r²SCAN gives rhombohedral Ag1 Bi1 O8 S2 [No. 148] an elastic constant (C15) of -1.9 GPa.
r²SCAN predicts that tetragonal Pd2 Pt1 Ta1 [No. 119] has a formation energy of -0.61 eV/atom.